| Formula | Space group | Method | Result |
|---|---|---|---|
| ordered Zr$_{0.75}$Ti$_{0.25}$N | R$\bar{3}$m | PBEsol | volume of the conventional unit cell (hexagonal axes, 24 atoms) 268.3 Å³ |
| CaAgSn$_2$Se$_4$ | P2/m | r2SCAN+rVV10 | cell volume 198.2 Å³; number of formula units Z 1; volume per atom 24.78 Å³ |
| ThSi2-type barium digermanide | - | PBE+D3 | unit cell volume (12 atoms) 330.4 Å³ |
| PdPtCu$_4$Zn$_6$ | I4/mmm | HISS | unit cell volume 319.6 Å³; number of formula units Z 2; volume per atom 13.32 Å³ |
| AlTaO$_4$ (aluminum tantalate) | P$\bar{4}$m2 | PBE | volume of the conventional unit cell 60.62 Å³; number of formula units Z 1; volume per atom 10.10 Å³ |
| CuAu-type copper indium sulfide | - | PBEsol | unit cell volume 83.17 Å³; number of formula units Z 1 |
| CoB (cobalt monoboride) | Pnma | PET-OMATPES (a learned potential that was trained on r2SCAN), at its own relaxed structure and not DFT's | unit-cell volume (Z = 4) 60.48 Å³ |
| CsIn$_5$S$_8$ | C2/m | MACE-MPA-0 (machine-learned potential) | unit-cell volume 701.3 Å³; number of atoms in the cell 28; volume per atom 25.05 Å³ |
| MgCdZn$_2$SeS$_3$ | Cm | CAM-B3LYP | volume of the unit cell 364.1 Å³; number of atoms in the cell 16 |
| SrAl2S4 | I-4 | r²SCAN | conventional cell volume (Z = 2) 341.0 Å³ |
| Cu2Be7Te8 | Pm | r²SCAN | unit cell volume 374.0 Å³; number of formula units Z 1 |
| EuMnPO | Pmc2$_1$ | r²SCAN | unit cell volume (8 atoms) 160.8 Å³; volume per atom 20.10 Å³ |
| Ga2Al2AsSb3 | Cm | r²SCAN | volume of the unit cell 443.5 Å³; number of atoms in the cell 16 |
| TlHgF$_6$ | P$\bar{1}$ | r2SCAN+rVV10 | unit-cell volume (Z = 1) 120.3 Å³ |
| Fe$_6$CoAl | P4/mmm | r²SCAN | volume of the conventional unit cell 94.80 Å³; number of atoms in the cell 8; volume per atom 11.85 Å³ |
| C$_6$H$_{10}$N$_4$O$_8$S$_2$Zn | P$\bar{1}$ | r2SCAN+rVV10 | cell volume (Z = 1) 300.1 Å³ |
| α-tungsten hexachloride | - | PBE | volume of the unit cell (hexagonal axes, 21 atoms) 741.5 Å³ |
| CdBi$_4$Te$_7$ | P$\bar{3}$m1 | GFN1-xTB (tight binding) | cell volume 359.0 Å³; number of formula units Z 1 |
| TiPoO$_4$ | Pc | r2SCANh | unit cell volume (Z = 2) 149.0 Å³ |
| Y$_3$Tc | Pnma | r²SCAN | unit cell volume (Z = 4) 432.8 Å³ |
| Zr2TcCo | Fm-3m | r²SCAN | volume of the unit cell 273.1 Å³; number of atoms in the cell 16 |
| MnS | I-4m2 | PBE | unit cell volume (Z = 2) 82.31 Å³ |
| WMoSe4 | Pmma | MACE-MPA-0+D3(BJ) (machine-learned potential) | conventional cell volume 247.2 Å³; number of atoms in the cell 12; volume per atom 20.60 Å³ |
| Pt$_3$TiO$_8$ | R$\bar{3}$m | optB86b-vdW | volume of the conventional unit cell (hexagonal axes, 36 atoms) 433.8 Å³ |